Task: estimate the DFT (r2SCAN) result for alpha-Hf2O(PO4)2 (temperature: 300 K).
Answer: lattice thermal conductivity 6.2 W/(m K), isotopically pure lattice thermal conductivity 6.2 W/(m K), lattice thermal conductivity in 100 nm grains 4.1 W/(m K), lattice thermal diffusivity 2.9 mm²/s, isochoric heat capacity 2.10 MJ/(m³ K) and heat capacity weighted anharmonic linewidth percent of frequency 1.8

Task: estimate the r2SCAN+rVV10 result for monoclinic CeSe2S (P21/m, No. 11) (temperature: 600 K).
Answer: lattice thermal conductivity (b) 1.3 W/(m K)

Q: What does r2SCAN+U give for 4H-BaMnO3 (P63/mmc, No. 194) (temperature: 600 K)?
A: The lattice thermal conductivity (a) is 3.3 W/(m K), the lattice thermal conductivity (b) is 3.3 W/(m K) and the lattice thermal conductivity (c) is 3.7 W/(m K).

Task: estimate the r2SCAN+rVV10 result for monoclinic FeTaTe3 (P21/m, No. 11) (temperature: 600 K).
Answer: lattice thermal conductivity 2.1 W/(m K), isotopically pure lattice thermal conductivity 2.1 W/(m K), lattice thermal conductivity in 100 nm grains 1.6 W/(m K), lattice thermal diffusivity 1.4 mm²/s, isochoric heat capacity 1.53 MJ/(m³ K) and heat capacity weighted anharmonic linewidth percent of frequency 2.5

Task: estimate the DFT (r2SCAN) result for orthorhombic Lu2TiO5 (Pnma, No. 62) (temperature: 300 K).
Answer: lattice thermal conductivity 7.0 W/(m K), isotopically pure lattice thermal conductivity 7.0 W/(m K), lattice thermal conductivity in 100 nm grains 4.1 W/(m K), lattice thermal diffusivity 2.8 mm²/s, isochoric heat capacity 2.50 MJ/(m³ K) and heat capacity weighted anharmonic linewidth percent of frequency 2.3

Task: estimate the DFT (r2SCAN) result for rhombohedral SrCa2WO6 (R3, No. 146) (temperature: 300 K).
Answer: lattice thermal conductivity 3.6 W/(m K), isotopically pure lattice thermal conductivity 3.6 W/(m K), lattice thermal conductivity in 100 nm grains 2.5 W/(m K), lattice thermal diffusivity 1.6 mm²/s, isochoric heat capacity 2.31 MJ/(m³ K) and heat capacity weighted anharmonic linewidth percent of frequency 3.0

Q: What does DFT (r2SCAN) give for orthorhombic SrZnZr2N4 (Cmcm, No. 63) (temperature: 300 K)?
A: The lattice thermal conductivity is 3.3 W/(m K), the isotopically pure lattice thermal conductivity is 3.3 W/(m K), the lattice thermal conductivity in 100 nm grains is 2.7 W/(m K), the lattice thermal diffusivity is 1.3 mm²/s, the isochoric heat capacity is 2.50 MJ/(m³ K) and the heat capacity weighted anharmonic linewidth percent of frequency is 3.9.

Task: estimate the DFT (r2SCAN) result for tetragonal CuGa3P2Se2 (P-4m2, No. 115) (temperature: 300 K).
Answer: lattice thermal conductivity 11 W/(m K), isotopically pure lattice thermal conductivity 11 W/(m K), lattice thermal conductivity in 100 nm grains 4.7 W/(m K), lattice thermal diffusivity 6.0 mm²/s, isochoric heat capacity 1.79 MJ/(m³ K) and heat capacity weighted anharmonic linewidth percent of frequency 1.4

Task: estimate the r2SCAN+rVV10 result for monoclinic BaTeF (C2/m, No. 12) (temperature: 300 K).
Answer: lattice thermal conductivity 1.8 W/(m K), isotopically pure lattice thermal conductivity 1.9 W/(m K), lattice thermal conductivity in 100 nm grains 1.4 W/(m K), lattice thermal diffusivity 1.3 mm²/s, isochoric heat capacity 1.44 MJ/(m³ K) and heat capacity weighted anharmonic linewidth percent of frequency 3.1

Q: What does r2SCAN+U give for monoclinic Ga2V2O7 (C2/c, No. 15) (temperature: 300 K)?
A: The lattice thermal conductivity (a) is 3.3 W/(m K), the lattice thermal conductivity (b) is 3.1 W/(m K) and the lattice thermal conductivity (c) is 3.3 W/(m K).

Q: What does r2SCAN+rVV10 give for CsBiZnTe3 (Cmcm) (at 300 K)?
A: The lattice thermal conductivity (a) is 1.3 W/(m K), the lattice thermal conductivity (b) is 0.39 W/(m K) and the lattice thermal conductivity (c) is 1.0 W/(m K).

Task: estimate the DFT (r2SCAN) result for tetragonal MgAl2SiN4 (I-42m, No. 121) (temperature: 600 K).
Answer: lattice thermal conductivity 51 W/(m K), isotopically pure lattice thermal conductivity 53 W/(m K), lattice thermal conductivity in 100 nm grains 31 W/(m K), lattice thermal diffusivity 15 mm²/s, isochoric heat capacity 3.41 MJ/(m³ K) and heat capacity weighted anharmonic linewidth percent of frequency 0.58

Task: estimate the r2SCAN+rVV10 result for ZrTe3 (P21/m) (at 600 K) (remark: metallic, and in good metals electrons carry most of the heat; by PBEsol + spin-orbit coupling, their part is 18 W/(m K) at 300 K; the lattice part leaves out scattering by electrons, so may be too high).
Answer: lattice thermal conductivity 2.0 W/(m K), isotopically pure lattice thermal conductivity 2.0 W/(m K), lattice thermal conductivity in 100 nm grains 1.6 W/(m K), lattice thermal diffusivity 1.4 mm²/s, isochoric heat capacity 1.39 MJ/(m³ K) and heat capacity weighted anharmonic linewidth percent of frequency 4.3

Task: estimate the DFT (r2SCAN) result for chalcopyrite GaAlAs2 (I-42d, No. 122) (temperature: 300 K).
Answer: lattice thermal conductivity 40 W/(m K), isotopically pure lattice thermal conductivity 40 W/(m K), lattice thermal conductivity in 100 nm grains 12 W/(m K), lattice thermal diffusivity 24 mm²/s, isochoric heat capacity 1.64 MJ/(m³ K) and heat capacity weighted anharmonic linewidth percent of frequency 0.35
Experiment gives Al0.5Ga0.5As (alloy, F-43m) a thermal conductivity of 11 W/(m K) (alloy).

Task: estimate the r2SCAN+rVV10 result for hexagonal InS (P63/mmc, No. 194) (temperature: 300 K).
Answer: lattice thermal conductivity 10 W/(m K), isotopically pure lattice thermal conductivity 10 W/(m K), lattice thermal conductivity in 100 nm grains 5.6 W/(m K), lattice thermal diffusivity 7.0 mm²/s, isochoric heat capacity 1.46 MJ/(m³ K) and heat capacity weighted anharmonic linewidth percent of frequency 0.71

Q: What does DFT (r2SCAN) give for AlSiP (P3m1) (at 600 K)?
A: The lattice thermal conductivity is 39 W/(m K), the isotopically pure lattice thermal conductivity is 39 W/(m K), the lattice thermal conductivity in 100 nm grains is 19 W/(m K), the lattice thermal diffusivity is 20 mm²/s, the isochoric heat capacity is 1.91 MJ/(m³ K) and the heat capacity weighted anharmonic linewidth percent of frequency is 0.74.

Q: What does r2SCAN+rVV10 give for MgCd2ZnTe4 (I-4) (at 300 K)?
A: The lattice thermal conductivity (a) is 4.8 W/(m K), the lattice thermal conductivity (b) is 4.8 W/(m K) and the lattice thermal conductivity (c) is 4.4 W/(m K).

Task: estimate the DFT (r2SCAN) result for LaSb3O9 (Cmcm) (at 600 K).
Answer: lattice thermal conductivity 3.6 W/(m K), isotopically pure lattice thermal conductivity 3.6 W/(m K), lattice thermal conductivity in 100 nm grains 2.9 W/(m K), lattice thermal diffusivity 1.3 mm²/s, isochoric heat capacity 2.86 MJ/(m³ K) and heat capacity weighted anharmonic linewidth percent of frequency 2.8

Q: What does DFT (r2SCAN) give for orthorhombic Zn3Sn2O7 (Cmc21, No. 36) (temperature: 600 K)?
A: The lattice thermal conductivity is 3.2 W/(m K), the isotopically pure lattice thermal conductivity is 3.2 W/(m K), the lattice thermal conductivity in 100 nm grains is 2.5 W/(m K), the lattice thermal diffusivity is 0.92 mm²/s, the isochoric heat capacity is 3.49 MJ/(m³ K) and the heat capacity weighted anharmonic linewidth percent of frequency is 4.8.

Q: What does DFT (r2SCAN) give for TaAs (I41md) (at 600 K) (remark: metallic, and in good metals electrons carry most of the heat; the lattice part leaves out scattering by electrons, so may be too high)?
A: The lattice thermal conductivity is 16 W/(m K), the isotopically pure lattice thermal conductivity is 16 W/(m K), the lattice thermal conductivity in 100 nm grains is 8.9 W/(m K), the lattice thermal diffusivity is 6.7 mm²/s, the isochoric heat capacity is 2.34 MJ/(m³ K) and the heat capacity weighted anharmonic linewidth percent of frequency is 0.62.

Task: estimate the DFT (r2SCAN) result for tetragonal YOCl (temperature: 300 K).
Answer: lattice thermal conductivity (a) 7.2 W/(m K), lattice thermal conductivity (b) 7.2 W/(m K) and lattice thermal conductivity (c) 1.7 W/(m K)

Task: estimate the r2SCAN+rVV10 result for rhombohedral Sr5Ca3Te8 (R-3m, No. 166) (temperature: 300 K).
Answer: lattice thermal conductivity 5.8 W/(m K), isotopically pure lattice thermal conductivity 5.9 W/(m K), lattice thermal conductivity in 100 nm grains 3.9 W/(m K), lattice thermal diffusivity 5.0 mm²/s, isochoric heat capacity 1.15 MJ/(m³ K) and heat capacity weighted anharmonic linewidth percent of frequency 1.1

Q: What does DFT (r2SCAN) give for Ba2CaIrO6 (Fm-3m) (at 600 K)?
A: The lattice thermal conductivity is 1.3 W/(m K), the isotopically pure lattice thermal conductivity is 1.3 W/(m K), the lattice thermal conductivity in 100 nm grains is 1.3 W/(m K), the lattice thermal diffusivity is 0.51 mm²/s, the isochoric heat capacity is 2.66 MJ/(m³ K) and the heat capacity weighted anharmonic linewidth percent of frequency is 7.1.

Task: estimate the DFT (r2SCAN) result for Zr2Pd2GaBi (I-42d) (at 600 K).
Answer: lattice thermal conductivity (a) 3.6 W/(m K), lattice thermal conductivity (b) 3.6 W/(m K) and lattice thermal conductivity (c) 3.5 W/(m K)